Computed values

r2SCAN+rVV10, from the Fermi surface gives Lu2PSe (P6_3/mmc) a mean intraband plasma frequency of 4.09 eV.

r2SCAN, from the Fermi surface predicts that ordered TiGe0.5Si1.5 (Pmmn) has a mean intraband plasma frequency of 2.92 eV.

r2SCAN, from the Fermi surface gives NbRh7 (Fm-3m) a mean intraband plasma frequency of 6.53 eV.

r2SCAN, from the Fermi surface predicts that PdAg3H (P4/mmm) has a mean intraband plasma frequency of 6.96 eV.

r2SCAN, from the Fermi surface gives Hf2Zr6C3 (R-3m) a mean intraband plasma frequency of 2.99 eV.

r2SCAN+rVV10, from the Fermi surface predicts that TaZn2 (Fd-3m) has a mean intraband plasma frequency of 4.17 eV.

r2SCAN, from the Fermi surface predicts that Y2Zr2N3 (C2/m) has a mean intraband plasma frequency of 2.71 eV.